DFT results

According to HSE06, the (100) orthorhombic CoTi surface [Pnma, orthorhombic] (10.4 Å film) (remark: doubtful: it includes the strain energy of another functional's geometry) has a γ_surf of 2.5 J/m2.